DFT results

Crystal	Symmetry	Theory	Result
Mg2Cu3Bi	R-3m	DFT (r2SCAN)	unit cell volume (hexagonal axes) 329.7 Å³; number of atoms in the cell 18
NbAu4	I4/m	hybrid DFT (HSE06)	unit cell volume (10 atoms) 173.0 Å³; volume per atom 17.30 Å³
Ni3FeV2	P4/mmm	DFT (PBEsol)	unit cell volume 67.07 Å³; number of atoms in the cell 6; volume per atom 11.18 Å³
LaGeNO2	Imma	hybrid DFT (HSE06)	unit cell volume 228.9 Å³; number of formula units Z 4
BeClF	I-4	r²SCAN0	unit cell volume 421.2 Å³; number of formula units Z 8
CuAgSb	P4/nmm	optB88-vdW	unit cell volume 115.7 Å³; number of formula units Z 2
wurtzite magnesium sulfide	P63mc	DFT (PBEsol)	unit cell volume 90.04 Å³; number of atoms in the cell 4
Cd2RuZr3	P4/mmm	DFT (PBEsol)	unit cell volume 117.8 Å³; number of formula units Z 1
cristobalite-type BPO4	I-4	PET-MAD-S 1.6 (machine-learned potential)	unit cell volume 126.7 Å³; number of formula units Z 2; volume per atom 10.56 Å³
Mo6NbTaTi4	Cm	PET-OMat-S (machine-learned potential)	unit cell volume (24 atoms) 392.1 Å³
LuAP perovskite	-	DFT (PBE)	unit cell volume 204.4 Å³; number of atoms in the cell 20
hexagonal Mg2Ni	P6222	MACE-MPA-0 (machine-learned potential)	unit cell volume 311.7 Å³; number of atoms in the cell 18; volume per atom 17.32 Å³
MoInBiO6	P-31c	DFT (r2SCAN)	unit cell volume 243.9 Å³; number of atoms in the cell 18; volume per atom 13.55 Å³
CuPt3Ba8	R-3m	r²SCAN+rVV10	unit cell volume (hexagonal axes) 1620 Å³; number of formula units Z 3; volume per atom 45.00 Å³
InBa3Se4Cl	I4/mcm	r²SCAN+rVV10	unit cell volume (36 atoms) 1101 Å³; volume per atom 30.59 Å³
Cu3AsO4	I-42m	DFT (r2SCAN)	unit cell volume 191.5 Å³; number of atoms in the cell 16
Ir5OsTi2B	P4/nmm	DFT (PBE)	unit cell volume (Z = 2) 250.4 Å³
HfO2	P42/nmc	PET-OMat-S (machine-learned potential)	unit cell volume (6 atoms) 67.49 Å³
Ti2Al2O7	Fd-3m	hybrid DFT (HSE06)	unit cell volume (Z = 8) 853.7 Å³
Pb2TiHfO6	Pmm2	optB88-vdW	unit cell volume 137.3 Å³; number of formula units Z 1
AgCaBa	P21/c	DFT (r2SCAN)	unit cell volume (Z = 4) 457.3 Å³; volume per atom 38.11 Å³
CaHf3C2N2	R-3m	DFT (r2SCAN)	unit cell volume (hexagonal axes, Z = 3) 306.2 Å³; volume per atom 12.76 Å³
Bi2CeCaO6	Pm	DFT (r2SCAN)	unit cell volume 354.4 Å³; number of atoms in the cell 20
V2HfPbO8	P-1	r²SCAN+U	unit cell volume (24 atoms) 287.5 Å³
Nb3HfO8	Pmmm	DFT (PBEsol)	unit cell volume 142.4 Å³; number of atoms in the cell 12
Mg3HgS2Te2	Cm	HISS	unit cell volume 449.0 Å³; number of atoms in the cell 16
TiNa2O3	C2/c	DFT (r2SCAN)	unit cell volume (24 atoms) 317.8 Å³
HfMg2O4	C2/m	DFT-LDA	unit cell volume 173.0 Å³; number of formula units Z 2
PtSc6Se2	P-62m	DFT (PBEsol)	unit cell volume (9 atoms) 175.6 Å³; volume per atom 19.52 Å³
Ru2BaSrO6	Fm-3m	DFT (PBE)	unit cell volume 513.1 Å³; number of formula units Z 4; volume per atom 12.83 Å³
ZrScSb	I4/mmm	DFT (r2SCAN)	unit cell volume 277.0 Å³; number of formula units Z 4
BeAlO5P	Pnma	DFT (r2SCAN)	unit cell volume (Z = 4) 302.1 Å³